We ran HSE on La3Cu2Ga2 [C2/m, monoclinic] and found that its computed band-gap energy is 0.0 eV.

When PdGa3Sn [P21/m] is calculated with r²SCAN, the bandwidth of hyperbolic dispersion is 0.00 eV and the average imaginary part of the interband relative permittivity (800–2500 nm) is 71.

We ran r²SCAN+rVV10 on C16H14O10 [P-1, triclinic] and found that its conduction-band effective mass is 2.50 m₀.

We ran a dielectric-dependent hybrid + spin-orbit coupling on β-In0.5Ga1.5O3/β-Al0.25Ga1.75O3 on β-In0.25Ga1.75O3(010) (remark: this method failed a lab check: barrier for holes) and found that its hole barrier from β-In0.5Ga1.5O3 into β-Al0.25Ga1.75O3 is -0.0315 eV.

We ran r²SCAN+rVV10 on AlPSe [P21/m] and found that its B_0 is 22 GPa.

When NaAgRuBr6 [P-31c, trigonal] is calculated with r²SCAN+rVV10, the main component V_zz of the EFG tensor at Ru is 18.0 ×10²¹ V/m², the ruthenium electric field gradient (EFG) asymmetry parameter is 0.08, the magnitude of the Ru quadrupole coupling constant is 200 MHz, the highest ν_NQR(Ru) is 59.8 MHz, the main component V_zz of the EFG tensor at Br is 38.6 ×10²¹ V/m² and the bromine electric field gradient (EFG) asymmetry parameter is 0.43.

We ran r²SCAN with HSE06 band edges on an oxygen-site vacancy in Ca9CdO10 [C2/m, monoclinic] (8j site at (0.25, 0.1, 0.25)) (remark: further charges may be stable) and found that its emission FWHM at 300 K for electron capture in charge state +2 is 0.53 eV.

We ran r²SCAN on BaY2PdO5 [P4/mbm, tetragonal] and found that its specific heat capacity at 300 K is 0.382 kJ/(kg K).

When a neutral hafnium-site vacancy in LaHf2Zn9 [R-3m, rhombohedral] (periodic cell with 36 atoms) is calculated with r²SCAN, the average DOS within approximately ±0.4 eV of the Fermi level is 0.527 states/eV per atom.

When SrRhAl [P3m1, trigonal] is calculated with r²SCAN, the mass density is 4.44 g/cm³, the energy relative to competing phases is 4 meV/atom, the cohesive energy is 4.38 eV atom⁻¹ and the DOS at the Fermi level is 0.33 per eV per atom.

We ran r²SCAN on La4RuAg [C2/c, monoclinic] and found that its average net Bader charge per La atom is 0.94 e, its average net Bader charge per Ru atom is -2.03 e and its average net Bader charge per Ag atom is -1.73 e.

We ran r²SCAN on a ScTi5N4(11-2) slab [C2/m, monoclinic] (ScTi5N4 termination above ScTi5N4) and found that its electron work function is 3.2 eV.

We ran r²SCAN+rVV10 on La3GeSb [Cmcm, orthorhombic] and found that its lanthanum 5d density of states at the Fermi energy per eV per lanthanum atom is 0.93, its lanthanum 4f density of states at the Fermi energy per eV per lanthanum atom is 0.070, its germanium 4s density of states at the Fermi energy per eV per germanium atom is 0.011, its germanium 4p density of states at the Fermi energy per eV per germanium atom is 0.16, its antimony 5s density of states at the Fermi energy per eV per antimony atom is 0.004 and its antimony 5p density of states at the Fermi energy per eV per antimony atom is 0.074.

When Cs4Mn2PdF12 [I41/amd, tetragonal] (temperature: 300 K) is calculated with r²SCAN+U, the frequency ω at which the normalized cumulative κ_L reaches 50% is 30 cm-1 and the frequency ω at which the normalized cumulative κ_L reaches 90% is 153 cm-1.

We ran r²SCAN on Er2Co2Al [Immm, orthorhombic] and found that its elastic constant C11 is 145 GPa, its elastic constant C12 is 74.5 GPa, its elastic constant C13 is 79.9 GPa, its elastic constant C22 is 172 GPa, its elastic constant C23 is 51.7 GPa and its elastic constant C33 is 109 GPa.

When BaAu [Cmcm, orthorhombic] is calculated with r²SCAN, the main component V_zz of the EFG tensor at Ba is 2.37 ×10²¹ V/m², the barium electric field gradient (EFG) asymmetry parameter is 0.56, the magnitude of the Ba quadrupole coupling constant is 13.5 MHz and the highest ν_NQR(Ba) is 7.12 MHz.

When Tl2CuSbS4 [I-4, tetragonal] is calculated with r²SCAN+rVV10, the ΔE_hull is 47 meV/atom, the cohesive energy is 3.32 eV atom⁻¹, the mass density is 5.90 g/cm³ and the SOC-corrected formation energy is -0.282 eV atom⁻¹.

When Sr2UTiS6 [C2/m, monoclinic] is calculated with r²SCAN, the net magnetization is 0.2 Bohr magnetons per atom.

We ran HSE06 + spin-orbit coupling on conduction-band electrons in rubidium bromate (RbBrO3) [R3m, rhombohedral] and found that its peak relaxation-time-normalized power factor at 300 K is 5.9 ×10¹⁰ W/(m K² s), its peak relaxation-time-normalized power factor at 600 K is 21 ×10¹⁰ W/(m K² s) and its peak relaxation-time-normalized power factor at 900 K is 41 ×10¹⁰ W/(m K² s).

When layered perovskite Rb2NiF4 is calculated with HSE, the clamped-ion dielectric permittivity ε(∞) is 2.20, the refractive index n is 1.48, the Δn is 0.013, the electronic zero-frequency reflectivity R(0) is 0.038 and the α_e is 7.83 Å³ per formula unit.

We ran r²SCAN+U on Ba6Cm2Mo3O18 [P-1, triclinic] and found that its mass density is 6.90 g/cm³ and its energy relative to competing phases is 31 meV/atom.

We ran HSE on ordered Ca0.25Sr0.75S [P4/mmm, tetragonal] (under biaxial strain of +3% in the (100) plane) and found that its computed minimum vertical band gap is 3.410 eV.

We ran r²SCAN on Rb2(PF6)F2 [C2/m, monoclinic] and found that its d_NN(P–F) is 1.61 Å, its d_NN(F–F) is 1.98 Å and its d_NN(Rb–F) is 2.68 Å.

When a TaAlGe(010) slab [Fdd2, orthorhombic] is calculated with r²SCAN, the surface energy per unit area is 2.1 J m-2.